Computed values

Q: What does GGA-PBEsol give for monoclinic Mg₂O₇V₂ (space group C2/m, #12)?
A: The K0 is 114 GPa.

Q: What does r²SCAN give for monoclinic SiSnSr (space group C2/m, #12)?
A: The first-neighbor distance r(Si–Si) is 2.39 Å, the minimum tin–silicon bond distance d_min is 2.67 Å and the minimum strontium–silicon bond distance d_min is 3.15 Å.

Q: What does r²SCAN+rVV10 give for a HfN(100) contact to monolayer h-BN?
A: The unrelaxed work of adhesion is 0.485 J m⁻², the interfacial separation d_int is 3.145 Å, the contact work function is 2.197 eV and the sheet-induced vacuum level shift is -0.454 eV.

Q: What does r²SCAN give for monoclinic HfRuZr₄ (space group C2/m, #12)?
A: The per-atom electron population of the occupied Hf(5d) states is 2.9, the centre of gravity of the occupied Hf 5d states with respect to the Fermi energy is -1.67 eV, the per-atom electron population of the occupied Zr(4d) states is 3.1, the centre of gravity of the occupied Zr 4d states with respect to the Fermi energy is -1.77 eV, the per-atom electron population of the occupied Ru(4d) states is 7.4 and the centre of gravity of the occupied Ru 4d states with respect to the Fermi energy is -2.56 eV.

Task: estimate the r²SCAN+U result for cubic Ni₂O₄Si (111) (space group Fd3̄m, #227) (terminated by a half layer of Ni over 4 O).
Answer: surface energy per unit area 2.01 J m⁻²

Task: estimate the HSE result for tetragonal BaDy₂O₅Pd (space group P4/mbm, #127).
Answer: high-frequency dielectric constant 4.68, refraction index 2.16, birefringence 0.105, sub-gap reflectivity R 0.135 and electronic polarizability volume 16.3 Å³ per formula unit

Q: What does r²SCAN with HSE06 band edges give for TiN/3C-SiC(110) (remark: this method failed its lab check)?
A: The n-type Schottky barrier height is 0.36 eV and the p-type Schottky barrier height is 1.86 eV.

Q: What does r²SCAN+U shifted to the HSE06 gap give for NiGa(BO3)2 (space group P-1)?
A: The RI at 589 nm (59° from the c axis) is 2.02, the RI at 589 nm (36° from the c axis) is 2.74 and the refractive index at 589 nm in a direction 19° from the a axis is 2.99.